Simulation summary

Calculations on Cu2MnSnTeSe3 (Cm) with HSE06 yield a computed band gap Eg of 0.83 eV.

With DD-RSH-CAM, we obtain for Rb2K3AgO2Te (Pmm2) (+1% biaxial strain in the (100) plane) a computed band gap Eg of 3.73 eV.

With HSE06, we obtain for tetragonal NaCa₂C₃H (P4/mbm) a computed band gap Eg of 2.07 eV.

With HSE06, we obtain for tetragonal Ge₂Se₃S (P4₂/nmc) a computed band gap Eg of 1.53 eV.

Calculations on V2TaSn (Cmcm) (-2.25% biaxial strain in the (001) plane) with HSE06 yield a computed band gap Eg of 0.00 eV.

With HSE06, we obtain for monoclinic KBa₂AcO₄ (P2/m) a computed band gap Eg of 3.16 eV.

Calculations on hexagonal K₆MgO₄ (P6₃mc) with HSE06 yield a computed band gap Eg of 3.14 eV.

With HSE06, we obtain for Heusler MgNi₂Sb a computed band gap Eg of 0.00 eV.

Calculations on W2S3 (P21/m) with r2SCAN yield a computed band gap Eg of 0.00 eV.

With sX-LDA, we obtain for monoclinic Ba₂MgAl₂As₄ (C2/m) a computed band gap Eg of 0.55 eV.

Calculations on a (110) film of MgAuSb (about 11 Å thick (on the ordered crystal's own axes), with Zn for the outermost Mg) with vdW-DF2 yield a computed band gap Eg of 0.00 eV.

Calculations on monoclinic Ba₂CuCr₂F₁₄ (C2/c) with HSE06 yield a computed band gap Eg of 2.09 eV.

Calculations on Cs3HgZn2F9 (P-3m1) with HSE06 yield a computed band gap Eg of 4.20 eV.

Calculations on tetragonal NaGdW₂O₈ (I4̄) with HSE06 yield a computed band gap Eg of 5.43 eV.

With r2SCAN+rVV10, we obtain for NbTe2I2 (C2/m) a computed band gap Eg of 0.53 eV.

With HSE06, we obtain for MgSb2Te4 (R-3m) a computed band gap Eg of 0.77 eV.

With r2SCAN, we obtain for monoclinic Sr₂InSn (P2₁/m) a computed band gap Eg of 0.00 eV.

With r2SCAN, we obtain for Nb14WPt (Cmmm) a computed band gap Eg of 0.00 eV.

With r2SCAN, we obtain for hexagonal TcIr (P6̄m2) a computed band gap Eg of 0.00 eV.

With HSE06, we obtain for monoclinic La₆PdTe₅ (C2/m) a computed band gap Eg of 0.00 eV.

Calculations on Mn10CuGe5 (I422) with r2SCAN yield a computed band gap Eg of 0.00 eV.

With r2SCAN, we obtain for Ba2ScZrO6 (Fm-3m) a computed band gap Eg of 0.00 eV.

With HSE06, we obtain for tetragonal Hf₇Zr₈ReO₃₂ (I4̄2m) a computed band gap Eg of 1.94 eV.

Calculations on monoclinic Mg₃Y₂Lu₂Co₂ (C2/m) (C2/m ordered phase, 42% dissimilar pairs) with HISS yield a computed band gap Eg of 0.00 eV.

Calculations on rhombohedral KTl₂UI₆ (R3) with HSE06 yield a computed band gap Eg of 2.99 eV.

Calculations on triclinic C₁₈H₃₄N₄O₆ (P1̄) with HSE06 yield a computed band gap Eg of 4.93 eV.

With r2SCAN, we obtain for hexagonal SrAg₆Ga₄ (P6̄m2) a computed band gap Eg of 0.00 eV.

Calculations on rhombohedral CB₄Cl₆O (R3m) (external pressure of 1.5 GPa) with rev-vdW-DF2 yield a computed band gap Eg of 3.88 eV.

Calculations on monoclinic FrReCl₆ (C2/c) with HSE06 yield a computed band gap Eg of 0.92 eV.

Calculations on monoclinic UOBr₃ (C2/m) with r2SCAN+rVV10 yield a computed band gap Eg of 0.91 eV.

With r2SCAN+SOC, we obtain for CsInZnSe2 (Cmme) a computed band gap Eg of 0.37 eV.

Calculations on GaB2NSb2 (P3m1) (on the lattice of GaB2NAs2) with MS2 yield a computed band gap Eg of 0.00 eV.